Computed values

According to DFT-r2SCAN, intermetallic ErMgSn [I4/mmm] has an electron count per formula unit in the interstitial region of 0.06.

At the DFT-r2SCAN level, Hf2In [I4/mmm] shows an electron count per formula unit in the interstitial region of 0.12.

At the DFT-r2SCAN level, La6Mg23Ir [Fm-3m] shows an electron count per formula unit in the interstitial region of 1.07.

At the DFT-r2SCAN level, intermetallic CaLa2MgNi [P4/mmm] shows an electron count per formula unit in the interstitial region of 0.12.

According to r2SCAN+rVV10, barium strontium antimonide (Ba3Sr2Sb3) [P6_3/mcm] has an electron count per formula unit in the interstitial region of 0.30.

According to r2SCAN+rVV10, Ba4AsN [P2/m] has an electron count per formula unit in the interstitial region of 0.29.

At the DFT-r2SCAN level, intermetallic La5Sn3 [P6_3/mcm] shows an electron count per formula unit in the interstitial region of 0.04.

At the DFT-r2SCAN level, intermetallic CaY4 [I4/m] shows an electron count per formula unit in the interstitial region of 0.27.